At the DFT (r2SCAN) level, a-Co57B32P11 (at.%) (remark: a learned potential made the glass; this method failed its lab check) shows a lattice thermal conductivity at room temperature of 0.88 W/(m·K).
At the DFT (r2SCAN) level, Fe56Co20Ta8B16 amorphous alloy (at.%) (remark: a learned potential made the glass; this method failed its lab check) shows a lattice thermal conductivity at room temperature of 0.76 W/(m·K).
According to DFT (r2SCAN), Zr65Co35 amorphous alloy (at.%) (remark: a learned potential made the glass; this method failed its lab check) has a lattice thermal conductivity at room temperature of 0.63 W/(m·K).
According to DFT (r2SCAN), amorphous Fe62B26Ti12 (remark: a learned potential made the glass; this method failed its lab check) has a lattice thermal conductivity at room temperature of 0.86 W/(m·K).
At the DFT (r2SCAN) level, Co50W50 amorphous alloy (remark: a learned potential made the glass; some cells are partly ordered; this method failed its lab check) shows a lattice thermal conductivity at room temperature of 0.54 W/(m·K).
At the DFT (r2SCAN) level, Co63Nb20Ta10Fe7 amorphous alloy (at.%) (remark: a learned potential made the glass; some cells are partly ordered; this method failed its lab check) shows a lattice thermal conductivity at room temperature of 0.70 W/(m·K).
At the DFT (r2SCAN) level, Co81Ta19 amorphous alloy (at.%) (remark: a learned potential made the glass; this method failed its lab check) shows a lattice thermal conductivity at room temperature of 0.66 W/(m·K).
According to DFT (r2SCAN), Fe30Ni30Co28Zr12 amorphous alloy (at.%) (remark: a learned potential made the glass; this method failed its lab check) has a lattice thermal conductivity at room temperature of 0.85 W/(m·K).